Sn2Cu (space group No. 58); AM05; cell volume V (Z = 2) 130.0 Å³; volume per atom 21.66 Å³